DFT results

PBEsol+DMFT at 600 K with a fixed double counting, paramagnetic gives YPd3S4 (space group Pm-3n) a paramagnet's gap by DMFT of 0.0 eV, a mass enhancement by DMFT of 1.11, an electronic heat capacity coefficient γ by DMFT, per formula unit of 9.2 mJ/(mol K²), a largest instantaneous local moment along one axis by DMFT of 0.83 μB and a paramagnet's largest lasting local moment along one axis by DMFT of 0.10 μB. r2SCAN predicts that Mg7ZnSn4 (space group P-43m) has a volume of 25 Å³/atom.